We ran r2SCAN+U on orthoferrite SmFeO3 and found that its vibrational entropy (50 K) is 6.5 J/(mol K), its vibrational entropy (100 K) is 24.5 J/(mol K), its vibrational entropy (200 K) is 66.5 J/(mol K), its vibrational entropy (298 K) is 102.5 J/(mol K), its vibrational entropy (600 K) is 179.5 J/(mol K) and its vibrational entropy (1000 K) is 241.0 J/(mol K). When Sr2Al2SiO7 (P21, No. 4) is calculated with r²SCAN, the vibrational entropy (50 K) is 13 J/(mol K), the vibrational entropy (100 K) is 52 J/(mol K), the vibrational entropy (200 K) is 137 J/(mol K), the vibrational entropy (298 K) is 210 J/(mol K), the vibrational entropy (600 K) is 379 J/(mol K) and the vibrational entropy (1000 K) is 521 J/(mol K). We ran r2SCAN+rVV10 on ScInS3 (P21/m) and found that its vibrational entropy (50 K) is 20.0 J/(mol K), its vibrational entropy (100 K) is 53.0 J/(mol K), its vibrational entropy (200 K) is 112.0 J/(mol K), its vibrational entropy (298 K) is 155.0 J/(mol K), its vibrational entropy (600 K) is 237.5 J/(mol K) and its vibrational entropy (1000 K) is 300.0 J/(mol K). We ran r2SCAN+rVV10 on HgCdTeSe (R3m) and found that its vibrational entropy (50 K) is 52.8 J/(mol K), its vibrational entropy (100 K) is 100.0 J/(mol K), its vibrational entropy (200 K) is 162.0 J/(mol K), its vibrational entropy (298 K) is 200.0 J/(mol K), its vibrational entropy (600 K) is 268.8 J/(mol K) and its vibrational entropy (1000 K) is 319.6 J/(mol K).